At the DFT (r2SCAN) level, the neutral Va_O defect in PbSb2O6-type calcium metaantimonate (P-31m) (O-rich) shows an E_f of 4.0 eV. According to DFT (r2SCAN), the neutral Va_Zn defect in ZnGa4As4S (R3m) (Zn-rich) has an E_f of 2.3 eV.